Computed values

monoclinic PdRhSe2I2 in C2/m
functional: rev-vdW-DF2
volume of the conventional unit cell: 644.9 Å³
number of formula units Z: 4
volume per atom: 26.87 Å³

tetragonal Na3LiBa4Te4F4 in P-42m
functional: r²SCAN+rVV10
volume of the conventional unit cell: 423.7 Å³
number of atoms in the cell: 16

LiHf2Cl6 in P-31m
functional: r2SCAN
volume of the conventional unit cell (Z = 1): 194.4 Å³

monoclinic Li5AlS4 in P21/m
functional: r²SCANh
volume of the conventional unit cell (20 atoms): 331.8 Å³